V9Fe4B2 (Cmmm), double counting: fixed, bands: r2scan, kelvin: 600 by r2SCAN+DMFT at 600 K with a fixed double counting, paramagnetic -> paramagnet's gap by DMFT 0.0 eV, paramagnet's largest lasting local moment along one axis by DMFT 0.58 μB, largest instantaneous local moment along one axis by DMFT 1.88 μB
ZrSe2/PtSTe heterobilayer by r2SCAN+rVV10 with HSE06 band edges (remark: unreliable, as it has next to no gap) -> electron barrier from the lower sheet into the upper -0.955 eV
L12 VCo3 by DFT-r2SCAN -> mean on site force constant (V) 131 N/m, mean on site force constant (Co) 155 N/m
CaAlAsO (P6_3mc) by DFT-r2SCAN (remark: signs depend on the cell's orientation) -> electrons' part of the Pockels coefficient (r13) 0.30 pm/V, electrons' part of the Pockels coefficient (r51) 0.42 pm/V, electrons' part of the Pockels coefficient (r33) 0.46 pm/V